Calculated properties

Crystal  Space group  Case  Method  Result
AuCsH3  I4/mmm  strontium substitutional on cesium (Sr_Cs), 1 in 6  DFT (r2SCAN)  calculated widest gap near the Fermi level 2.174 eV; calculated gap between filled and empty levels 0.000 eV
farringtonite Mg3(PO4)2  P21/c  at 600 K  DFT (r2SCAN)  cubic forces at classical thermal displacements percent of harmonic 18; four phonon percent of heat carrying phonons scattering 14; tunnelling percent of conductivity 17